Computed values

LaSbO4 (P21/c), at 300 K
functional: r2SCAN
κL,a: 3.0 W m-1 K-1
κ_lat (b axis): 2.8 W m-1 K-1
LTC along the c-axis: 2.4 W m-1 K-1

orthorhombic GaAlO₃ (Pna2₁, orthorhombic), 600 K
functional: r2SCAN
lattice thermal conductivity (kL): 2.0 W m-1 K-1
isotopically pure κph: 2.0 W m-1 K-1
lattice thermal conductivity at a crystallite size of 100 nm: 1.9 W m-1 K-1
lattice thermal diffusivity: 0.50 mm²/s
isochoric heat capacity per unit volume: 3.91 MJ/(m³ K)
Cv-weighted anharmonic phonon linewidth as % of frequency: 6.6

MoI3 (P63/mcm), at 300 K
functional: r²SCAN+U+rVV10
κL,a: 0.59 W m-1 K-1
κ_lat (b axis): 0.59 W m-1 K-1
LTC along the c-axis: 7.0 W m-1 K-1

Zr2Pt2AlBi (I-42d), at 300 K
functional: r2SCAN
lattice thermal conductivity (kL): 9.9 W m-1 K-1
isotopically pure κph: 9.9 W m-1 K-1
lattice thermal conductivity at a crystallite size of 100 nm: 4.4 W m-1 K-1
lattice thermal diffusivity: 5.4 mm²/s
isochoric heat capacity per unit volume: 1.82 MJ/(m³ K)
Cv-weighted anharmonic phonon linewidth as % of frequency: 0.63

Cs2NaMnF6 (I4/mmm), at 300 K
functional: r²SCAN+U
κL,a: 1.4 W m-1 K-1
κ_lat (b axis): 1.4 W m-1 K-1
LTC along the c-axis: 1.7 W m-1 K-1

tetragonal manganese gallium oxide (I4̄, tetragonal), 300 K
functional: r²SCAN+U
lattice thermal conductivity (kL): 15 W m-1 K-1
isotopically pure κph: 15 W m-1 K-1
lattice thermal conductivity at a crystallite size of 100 nm: 8.4 W m-1 K-1
lattice thermal diffusivity: 6.6 mm²/s
isochoric heat capacity per unit volume: 2.31 MJ/(m³ K)
Cv-weighted anharmonic phonon linewidth as % of frequency: 1.0

trigonal BiMgRuO₆ (P3̄1c, trigonal), 600 K
functional: r2SCAN
lattice thermal conductivity (kL): 2.3 W m-1 K-1
isotopically pure κph: 2.3 W m-1 K-1
lattice thermal conductivity at a crystallite size of 100 nm: 1.9 W m-1 K-1
lattice thermal diffusivity: 0.70 mm²/s
isochoric heat capacity per unit volume: 3.24 MJ/(m³ K)
Cv-weighted anharmonic phonon linewidth as % of frequency: 5.5

orthorhombic dirubidium disulfide (Immm, orthorhombic), 300 K
functional: r²SCAN+rVV10
κL,a: 3.5 W m-1 K-1
κ_lat (b axis): 1.6 W m-1 K-1
LTC along the c-axis: 1.9 W m-1 K-1

monoclinic lithium manganese hydroxysulfate (P2₁/c, monoclinic), 300 K
functional: r²SCAN+U
κL,a: 2.0 W m-1 K-1
κ_lat (b axis): 3.3 W m-1 K-1
LTC along the c-axis: 3.0 W m-1 K-1

orthorhombic PbGaO(BO₃) (Pnma, orthorhombic), 600 K
functional: r2SCAN
lattice thermal conductivity (kL): 1.8 W m-1 K-1
isotopically pure κph: 1.8 W m-1 K-1
lattice thermal conductivity at a crystallite size of 100 nm: 1.6 W m-1 K-1
lattice thermal diffusivity: 0.61 mm²/s
isochoric heat capacity per unit volume: 2.95 MJ/(m³ K)
Cv-weighted anharmonic phonon linewidth as % of frequency: 5.3

orthorhombic BaSbO₂Cl (Cmcm, orthorhombic), 300 K
functional: r2SCAN
κL,a: 3.0 W m-1 K-1
κ_lat (b axis): 1.8 W m-1 K-1
LTC along the c-axis: 7.3 W m-1 K-1

ErCoO3 (Pnma), at 600 K
functional: r²SCAN+U
lattice thermal conductivity (kL): 5.1 W m-1 K-1
isotopically pure κph: 5.1 W m-1 K-1
lattice thermal conductivity at a crystallite size of 100 nm: 3.8 W m-1 K-1
lattice thermal diffusivity: 1.3 mm²/s
isochoric heat capacity per unit volume: 3.80 MJ/(m³ K)
Cv-weighted anharmonic phonon linewidth as % of frequency: 2.8

Li2Ti3O7 (P21/m), at 300 K
functional: r2SCAN
lattice thermal conductivity (kL): 4.7 W m-1 K-1
isotopically pure κph: 4.7 W m-1 K-1
lattice thermal conductivity at a crystallite size of 100 nm: 3.5 W m-1 K-1
lattice thermal diffusivity: 1.7 mm²/s
isochoric heat capacity per unit volume: 2.80 MJ/(m³ K)
Cv-weighted anharmonic phonon linewidth as % of frequency: 3.3

orthorhombic NaScCl₄ (Pbcn, orthorhombic), 300 K
functional: r²SCAN+rVV10
κL,a: 0.80 W m-1 K-1
κ_lat (b axis): 0.78 W m-1 K-1
LTC along the c-axis: 1.2 W m-1 K-1

Y₃Fe₂Al₃O₁₂ garnet, 600 K
functional: r²SCAN+U
lattice thermal conductivity (kL): 3.7 W m-1 K-1
isotopically pure κph: 4.0 W m-1 K-1
lattice thermal conductivity at a crystallite size of 100 nm: 2.9 W m-1 K-1
lattice thermal diffusivity: 1.1 mm²/s
isochoric heat capacity per unit volume: 3.33 MJ/(m³ K)
Cv-weighted anharmonic phonon linewidth as % of frequency: 3.5

Ba2SeF2 (I4/mmm), at 600 K
functional: r²SCAN+rVV10
lattice thermal conductivity (kL): 1.9 W m-1 K-1
isotopically pure κph: 1.9 W m-1 K-1
lattice thermal conductivity at a crystallite size of 100 nm: 1.6 W m-1 K-1
lattice thermal diffusivity: 1.1 mm²/s
isochoric heat capacity per unit volume: 1.70 MJ/(m³ K)
Cv-weighted anharmonic phonon linewidth as % of frequency: 4.4

rhombohedral Na₂Ta₄O₁₁ (R3̄c, rhombohedral), 300 K
functional: r2SCAN
κL,a: 1.4 W m-1 K-1
κ_lat (b axis): 1.4 W m-1 K-1
LTC along the c-axis: 2.6 W m-1 K-1

ZnNiTiO4 (Imma), at 600 K
functional: r²SCAN+U
lattice thermal conductivity (kL): 5.6 W m-1 K-1
isotopically pure κph: 5.6 W m-1 K-1
lattice thermal conductivity at a crystallite size of 100 nm: 4.1 W m-1 K-1
lattice thermal diffusivity: 1.5 mm²/s
isochoric heat capacity per unit volume: 3.63 MJ/(m³ K)
Cv-weighted anharmonic phonon linewidth as % of frequency: 7.7

monoclinic Ba₂V(BO₃)₂ (C2/m, monoclinic), 300 K
functional: r²SCAN+U
κL,a: 3.8 W m-1 K-1
κ_lat (b axis): 2.9 W m-1 K-1
LTC along the c-axis: 2.3 W m-1 K-1

rhombohedral LiTaTeO₆ (R3, rhombohedral), 300 K
functional: r2SCAN
κL,a: 12 W m-1 K-1
κ_lat (b axis): 12 W m-1 K-1
LTC along the c-axis: 17 W m-1 K-1

hexagonal Sm₃AgSiS₇ (P6₃, hexagonal), 300 K
functional: r2SCAN
κL,a: 1.5 W m-1 K-1
κ_lat (b axis): 1.5 W m-1 K-1
LTC along the c-axis: 3.6 W m-1 K-1

monoclinic AuAsO₂ (C2, monoclinic), 300 K
functional: r²SCAN+rVV10
κL,a: 3.8 W m-1 K-1
κ_lat (b axis): 1.9 W m-1 K-1
LTC along the c-axis: 1.4 W m-1 K-1

rhombohedral Ca₃SF₃ (R3̄, rhombohedral), 600 K
functional: r2SCAN
κL,a: 2.1 W m-1 K-1
κ_lat (b axis): 2.1 W m-1 K-1
LTC along the c-axis: 2.5 W m-1 K-1

rhombohedral BiMgCo₃O₈ (R3̄m, rhombohedral), 300 K
functional: r²SCAN+U
lattice thermal conductivity (kL): 24 W m-1 K-1
isotopically pure κph: 24 W m-1 K-1
lattice thermal conductivity at a crystallite size of 100 nm: 12 W m-1 K-1
lattice thermal diffusivity: 9.1 mm²/s
isochoric heat capacity per unit volume: 2.60 MJ/(m³ K)
Cv-weighted anharmonic phonon linewidth as % of frequency: 0.68